First-principles data

Calculations on NaB3O5 [P21/c] with HSE06+D3 yield a ΔHf of -2.50 eV/atom. Experimentally, NaB3O5 (P21/c) has a formation enthalpy of -2299.1 kJ/mol (monoclinic, 298 K).
Calculations on LaYGa4 [P6/mmm] with r2SCAN yield a ΔHf of -0.79 eV/atom.
With PET-OMAD-S (machine-learned potential), we obtain for ScBiS3 [R3c] a ΔHf of -1.15 eV/atom.
With r2SCAN+rVV10, we obtain for Ge4Si3H2Se3Cl6 [P21/c] a ΔHf of -0.69 eV/atom.
Calculations on ordered K0.5Na0.5ZnP [P-3m1] with LDA yield a ΔHf of -0.46 eV/atom.
Calculations on Cu3As (tricopper arsenide) [I-43d] with r2SCAN yield a ΔHf of 0.00 eV/atom. In the lab, Cu3As (phase not stated) shows a formation enthalpy of -2.8 kcal/mol (298 K).
Calculations on delafossite CuInO2 [R-3m] with r2SCAN yield a ΔHf of -1.33 eV/atom.
Calculations on ordered VCoSi0.75Ge0.25 [P-43m] with LDA yield a ΔHf of -0.61 eV/atom.
With r2SCAN+U+rVV10, we obtain for CsMnInI4 [P21/m] a ΔHf of -1.00 eV/atom.
Calculations on TiVNiSi3 [Amm2] with MACE-MPA-0 (machine-learned potential) yield a ΔHf of -0.47 eV/atom.
Calculations on Cs3HgCd2F9 [P-3m1] with r2SCAN yield a ΔHf of -2.55 eV/atom.
With r2SCAN+rVV10, we obtain for C11H20PPd [P-1] a ΔHf of -0.10 eV/atom.
Calculations on LiLuF4 [I41/a] with optB86b-vdW yield a ΔHf of -3.85 eV/atom.
With r2SCAN, we obtain for NaSr2AcO4 [P2/m] a ΔHf of -2.84 eV/atom.
Calculations on FeCoIr2 [P4mm] with r2SCAN yield a ΔHf of -0.03 eV/atom.
Calculations on Rb4TlSbCl12 [P4/mmm] with r2SCAN+rVV10 yield a ΔHf of -1.63 eV/atom.